Computed values

r2SCAN+rVV10 run on GaBaSb (P3m1, trigonal), 300 K finished: lattice thermal conductivity (a) = 6.3 W/(m K), lattice thermal conductivity (b) = 6.3 W/(m K), lattice thermal conductivity (c) = 5.4 W/(m K)
vdW-DF3-opt2 run on Sn₂Zn₃Au₂ (P6₃/mmc, hexagonal) finished: density of states within about 0.4 eV of the Fermi level = 0.337 states/eV per atom
DFT-r2SCAN run on Ba3MgAg3 (C2/m) (remark: metallic, and in good metals electrons carry most of the heat) finished: bulk over shear modulus = 2.34, longitudinal sound speed = 2.64 km/s, transverse sound speed = 1.38 km/s, mean sound speed = 1.54 km/s, Debye temperature = 141 K, minimum lattice thermal conductivity = 0.28 W/(m K)
DFT-r2SCAN run on Zn₃Pd₄Y (R3̄m, rhombohedral) finished: resistivity times mean free path along worst axis = 17.4 ×10⁻¹⁶ Ω m²
DFT-r2SCAN run on InSc₃O₂ (Pmmn, orthorhombic) finished: elastic constant (C11) = 148 GPa, elastic constant (C12) = 78.5 GPa, elastic constant (C13) = 50.0 GPa, elastic constant (C22) = 154 GPa, elastic constant (C23) = 58.2 GPa, elastic constant (C33) = 89.0 GPa
DFT-r2SCAN run on Sr2CaNpO6 (P21/c) finished: nearest neighbours (Np–O) = 2.06 Å, nearest neighbours (Ca–O) = 2.32 Å, nearest neighbours (Sr–O) = 2.50 Å
DFT-r2SCAN run on AgCoY₄ (F4̄3m, cubic) finished: unscreened plasma energy of free electrons = 1.13 eV, lowest plasmon = 12.35 eV, plasmonic quality −ε1/ε2 at 633 nm = 0.10, sunlight absorbed by an opaque piece = 41 %, daylight through a 10 nm film = 22 %, mean interband ε2 from 800 to 2500 nm = 38
DFT-r2SCAN run on K₃TiO₄F₃ (Cmcm, orthorhombic) finished: largest Pockels coefficient = 0.00 pm/V, largest n3r = 0.00 pm/V, largest n3r over the permittivity along the field = 0.00 pm/V
DFT-HSE06 run on FeCaN₃ (Cmcm, orthorhombic) finished: theoretical least direct gap = 1.40 eV
r2SCAN+rVV10 run on aluminum fluoride (101̄1) on top of Ge₂ON₂(110), lattice match 2 finished: work of separation = 1.03 J/m², shortest distance across = 1.79 Å, interface dipole = 2.93 eV
DFT-r2SCAN run on SnInAgS₄ (Imma, orthorhombic) finished: hole mass (along a) = 0.52 m_e, hole mass (along c) = 1.3 m_e, hole mass (along b) = 1.6 m_e
DFT (LDA) run on TaRh2Al (I4/mmm) finished: density of states within about 0.2 eV of the Fermi level = 0.489 states/eV per atom, mean Fermi velocity = 3.483 10⁵ m/s
DFT-r2SCAN run on Fe₅V₄Nb (P4/mmm, tetragonal) finished: magnetic moment = 0.48 μB per atom
DFT-r2SCAN run on Zr₂Hf₂Mg (C2/c, monoclinic) finished: states at the Fermi level = 0.97 per eV per atom
r2SCAN+rVV10 run on Ba₆O (R3̄, rhombohedral) finished: formation energy = -0.77 eV per atom
DFT-r2SCAN run on (112̄0)-oriented PtRh₃Mn₄ surface (R3̄m, rhombohedral) finished: work function = 4.56 eV
r2SCAN+rVV10 shifted to the HSE06 gap run on C₂₁H₃₀CuF₆Sb (R3, rhombohedral) finished: refractive index at 589 nm (across c) = 1.74, refractive index at 589 nm (along c) = 1.63
r2SCAN+rVV10 shifted to the HSE06 gap run on Ta₄InTe₆Se₂ (Imm2, orthorhombic) finished: theoretical onset above band gap = 0.36 eV, onset of direct absorption at 10 per μm = 1.20 eV, direct absorption at 589 nm = 18 per μm, efficiency of an ideal solar cell 0.5 μm thick by direct absorption = 19.8 %
DFT-HSE06 run on Si-I, Ge–Cr complex (Ge_Si–Crᵢ) finished: binding energy (positive if they attract) (Ge_Si(0) + Cr_i(+1) → Ge_Si–Cr_i(+1)) = -0.01 eV
DFT-r2SCAN run on SrY2AgAu2In3 (Amm2) finished: colour CIELAB (L*) = 79, colour CIELAB (a*) = 7, colour CIELAB (b*) = 1, colour CIELAB (C*) = 7
DFT-r2SCAN run on InAuO₂ (R3̄m, rhombohedral) finished: volume = 14.8 Å³ per atom
DFT-r2SCAN run on AgNi₆Fe (P4/mmm, tetragonal) finished: volume = 11.5 Å³ per atom
DFT-r2SCAN run on ScC (Pnma, orthorhombic) finished: formation energy = -0.59 eV per atom
DFT-r2SCAN run on LaPdCu4 (F-43m) finished: electrons per atom (filled shells, Cu 3d) = 9.7, band centre from the Fermi level (filled shells, Cu 3d) = -3.15 eV
r2SCAN+U run on Mn₃YBa₄O₁₂ (R3̄m, rhombohedral), 300 K finished: lattice thermal conductivity = 2.0 W/(m K), isotopically pure lattice thermal conductivity = 2.0 W/(m K), lattice thermal conductivity in 100 nm grains = 1.8 W/(m K), lattice thermal diffusivity = 0.83 mm²/s, isochoric heat capacity = 2.42 MJ/(m³ K), heat capacity weighted anharmonic linewidth percent of frequency = 2.3
r2SCAN+rVV10 run on AuRbCsCl (R3m, rhombohedral) finished: energy above hull = 73 meV/atom, cohesive energy = 2.91 eV/atom, density = 4.64 g/cm³, formation energy with spin-orbit coupling = -1.195 eV/atom
r2SCAN+rVV10 run on Pnma ScAlO3(001) on F-43m InAs(110) finished: work of separation = 0.75 J/m², shortest distance across = 2.15 Å, interface dipole = -0.32 eV
r2SCAN+rVV10 with HSE06 band edges run on Sc2GeTe4 (C2/m), Te on Ge's site, in the growth that favours it most (remark: further charges may be stable) finished: formation energy with Fermi level at valence band top (charge +2) = 0.66 eV, formation energy with Fermi level at valence band top (charge +1) = 1.08 eV, formation energy with Fermi level at valence band top (charge 0) = 1.39 eV, formation energy with Fermi level at valence band top (charge -1) = 1.98 eV, formation energy with Fermi level at valence band top (charge -2) = 2.48 eV
SevenNet-l3i5 (machine-learned potential) run on BaH₄O₂Br₂ (C2/c, monoclinic), substitutional S impurity at the O site (S_O), substituted fraction x = 1/16 finished: substitution energy = 3.19 eV
DFT-r2SCAN run on InCuAu₄ (F4̄3m, cubic) finished: lowest optical phonon at the zone centre (negative if imaginary) = -60.53 cm⁻¹
r2SCAN+rVV10 shifted to the HSE06 gap run on NpAuRbS₃ (Cmcm, orthorhombic) finished: theoretical onset above band gap = 0.10 eV, onset of direct absorption at 10 per μm = 2.27 eV, direct absorption at 589 nm = 2.4 per μm, efficiency of an ideal solar cell 0.5 μm thick by direct absorption = 20.9 %
a learned potential run on melt-quenched amorphous Si₀.₅₈Y₀.₂₉Ta₀.₁₃O₁.₅₉₄N₀.₂₁₇ finished: density = 4.043 g/cm³, number density = 72.719 atoms/nm³, mean coordination of the cations = 4.915